Calculated properties

At the OFR2 level, tetragonal Zn2SnSe4 in I-4, No. 82 shows a volume of the unit cell (14 atoms) of 347.8 Å³.
According to MS1, cubic Cs2LiRuC6N6 in Fm-3m, No. 225 has a volume of the unit cell of 1257 Å³ and a number of atoms in the cell of 64.